| Compound | Space group | Case | Theory | 50% thermal conductivity accumulation frequency [1/cm] | 90% thermal conductivity accumulation frequency [1/cm] |
|---|---|---|---|---|---|
| Zr3N4 | Pnma | at 300 K | DFT (r2SCAN) | 99 | 250 |